Within DFT (r2SCAN), FrIrO₃ (space group P6₃/mmc) is found to have an electrons per atom (filled shells, Ir 5d) of 6.4, a band centre from the Fermi level (filled shells, Ir 5d) of -4.64 eV, an electrons per atom (filled shells, O 2p) of 4.8 and a band centre from the Fermi level (filled shells, O 2p) of -3.90 eV.
NbNi₁₂Ga₃ (space group P4/mmm) was studied in DFT (r2SCAN), where its electrons per atom (filled shells, Nb 4d) equals 4.4, its band centre from the Fermi level (filled shells, Nb 4d) equals -3.58 eV, its electrons per atom (filled shells, Ni 3d) equals 8.8, its band centre from the Fermi level (filled shells, Ni 3d) equals -2.01 eV, its electrons per atom (filled shells, Ga 4s) equals 1.3 and its band centre from the Fermi level (filled shells, Ga 4s) equals -7.44 eV.
Within r2SCAN+U+rVV10, Tl₂MnF₅·H₂O (space group Cmcm) is found to have an electrons per atom (filled shells, O 2p) of 5.0, a band centre from the valence band top (filled shells, O 2p) of -4.13 eV, an electrons per atom (filled shells, H 1s) of 0.3, a band centre from the valence band top (filled shells, H 1s) of -7.22 eV, an electrons per atom (filled shells, F 2p) of 5.6 and a band centre from the valence band top (filled shells, F 2p) of -3.58 eV.
Ba₂BiMgSe₅ (space group Cmc2₁) was studied in r2SCAN+rVV10, where its electrons per atom (filled shells, Ba 5p) equals 6.0, its band centre from the Fermi level (filled shells, Ba 5p) equals -12.04 eV, its electrons per atom (filled shells, Bi 6s) equals 1.9, its band centre from the Fermi level (filled shells, Bi 6s) equals -10.32 eV, its electrons per atom (filled shells, Bi 6p) equals 2.4 and its electrons per atom (filled shells, Se 4p) equals 5.0.
Within DFT (r2SCAN), Ce₂TcNi₃Si₄ (space group P4̄m2) is found to have an electrons per atom (filled shells, Ni 3d) of 8.8, a band centre from the Fermi level (filled shells, Ni 3d) of -2.38 eV, an electrons per atom (filled shells, Si 3p) of 2.8 and a band centre from the Fermi level (filled shells, Si 3p) of -3.34 eV.
Within DFT (r2SCAN), HoAuSn (space group P6₃mc) is found to have an electrons per atom (filled shells, Sn 5p) of 3.2 and a band centre from the Fermi level (filled shells, Sn 5p) of -3.36 eV.
Tl₂InUS₄ (space group P2/m) was studied in r2SCAN+rVV10, where its electrons per atom (filled shells, Tl 6s) equals 1.9, its band centre from the Fermi level (filled shells, Tl 6s) equals -5.68 eV, its electrons per atom (filled shells, Tl 6p) equals 0.9, its electrons per atom (filled shells, In 5s) equals 1.0, its band centre from the Fermi level (filled shells, In 5s) equals -6.60 eV and its electrons per atom (filled shells, In 5p) equals 1.4.
Pb₅GeBr₁₂ (space group C2/m) was studied in r2SCAN+rVV10, where its electrons per atom (filled shells, Br 4p) equals 5.4 and its band centre from the valence band top (filled shells, Br 4p) equals -1.94 eV.